crystal, symmetry, case, theory, result
Hg1 Mg1 S2, "C2/m, No. 12", at the lattice parameters of MgHgSe2, G0W0+BSE, binding energy of the lowest direct exciton 0.281 eV
C2 K2 Mg1 O6, "R-3m, No. 166", -, G0W0+BSE, binding energy of the lowest direct exciton 2.643 eV; refractive index at 589 nm with excitons 1.611